DFT results

Na2PdF4 (P2_1/c) by r2SCAN + spin-orbit coupling => intrinsic thermopower at 900 K 835 μV/K
Ra2B5O9I (Pnn2), B vacancy, site 4c at 0.26 0.99 0.13, in the growth that favours it most by r2SCAN with HSE06 band edges (remark: further charges may be stable) => defect formation energy at the valence band maximum (q = -3) 13.84 eV